* Sc3TaN4 in No. 221: DFT-r2SCAN minimum over directions of the r2SCAN phonon-limited resistivity ρ at 300 K 17.50 μΩ-cm, resistivity anisotropy ρ_max/ρ_min (r2SCAN) 1.00, ρ_ph(77 K) from Ziman's formula with r2SCAN 1.95 μΩ-cm, r2SCAN relative temperature coefficient of the electron-phonon resistivity, d(ln ρ)/dT, at 300 K 0.433 % per K, r2SCAN Drude scattering time τ at 300 K 7.1 fs, unscreened plasma frequency ω_p from the r²SCAN functional 6.27 eV